Task: estimate the r2SCAN meta-GGA result for Bi3AsO6 (R-3m, rhombohedral).
Answer: unit cell volume (hexagonal axes) 1074 Å³ and number of formula units Z 6

Task: estimate the r2SCAN meta-GGA result for Na2CuIn3 (Cm, monoclinic).
Answer: unit cell volume (12 atoms) 292.3 Å³ and volume per atom 24.36 Å³